First-principles data

## Ga$_{6}$Sr$_{5}$Zn$_{4}$ [P$\bar{3}$m1, No. 164]
DFT (r2SCAN) results
total magnetic moment per formula unit: 0.00 μB

## CrTe [I$\bar{4}$m2, No. 119]
HSE12s results
remark: not the ground state
total magnetic moment per formula unit: 0.00 μB

## AgO$_{3}$Pd [Cmmm, No. 65]
DFT (r2SCAN) results
remark: the magnetic order is undecided
net magnetic moment per formula unit: 0.32 μB

## Cl$_{2}$Cs$_{2}$I$_{4}$Pu [C2/m, No. 12]
r²SCAN+U results
net moment per formula unit: 0.00 μB